Computed values

Zr$_2$P$_2$O (space group C2/m, monoclinic), biaxial ε$_∥$ = -2%, (100) plane | HSE | density of electronic states g(E) within roughly 0.2 eV on either side of the Fermi level 0.112 states/eV per atom | E(ε) − E(0) 11.16 meV atom⁻¹ | average in-plane stress (σ$_{xx}$ + σ$_{yy}$)/2 (tensile > 0) -4.928 GPa
Zr$_3$LuN$_4$ (space group Cmmm, orthorhombic) | r²SCAN | density of electronic states g(E) within roughly 0.2 eV on either side of the Fermi level 0.263 states/eV per atom
InSc$_2$Te (space group R3m, rhombohedral) | GGA-PBEsol | density of electronic states g(E) within roughly 0.2 eV on either side of the Fermi level 0.774 states/eV per atom | Fermi velocity averaged over the Fermi surface 2.858 10⁵ m/s
Cr2Mn3Al (space group P4/mmm), +3% biaxial strain in the (001) plane, other dimensions held | GGA-PBEsol | density of electronic states g(E) within roughly 0.2 eV on either side of the Fermi level 0.768 states/eV per atom | E(ε) − E(0) 36.27 meV atom⁻¹ | average in-plane stress (σ$_{xx}$ + σ$_{yy}$)/2 (tensile > 0) 16.22 GPa
L12 FePd3 (space group Pm-3m) | r2SCAN+SOC | density of electronic states g(E) within roughly 0.2 eV on either side of the Fermi level 0.601 states/eV per atom | largest single-site spin moment (m$_{max}$) 3.504 Bohr magnetons | largest absolute orbital contribution to an atom's magnetic moment 0.061 Bohr magnetons; vs measured: ordered moment 2.73 μB (AuCu3 type, for Fe, literature value, atomic order possibly incomplete)
TaMoS$_4$ (space group P-6m2, hexagonal), -1.5% uniaxial deformation along [0001] | r2SCAN-L | density of electronic states g(E) within roughly 0.2 eV on either side of the Fermi level 0.414 states/eV per atom
CrVMoNbC$_2$ (space group P4mm, tetragonal) | HSE | density of electronic states g(E) within roughly 0.2 eV on either side of the Fermi level 0.427 states/eV per atom | modulus of rigidity (Hill average) 179.3 GPa | polycrystalline Young's modulus (Hill) 445.7 GPa | elastic tensor component C$_{11}$ 518.4 GPa | elastic tensor component C$_{12}$ 225.3 GPa | elastic tensor component C$_{13}$ 147.1 GPa
MoVZr (space group P3m1, trigonal), at the lattice parameters of ZrNbMo | GGA-PBEsol | density of electronic states g(E) within roughly 0.2 eV on either side of the Fermi level 1.339 states/eV per atom | Fermi velocity averaged over the Fermi surface 2.755 10⁵ m/s | Drude ħω_p (rms average over x, y and z) 4.520 eV | intraband plasma energy for polarisation parallel to the basal plane 4.060 eV | intraband plasma frequency ω$_p$ (E ∥ c) 5.321 eV | ρ × λ (directional average) 8.438 10⁻¹⁶ Ω m²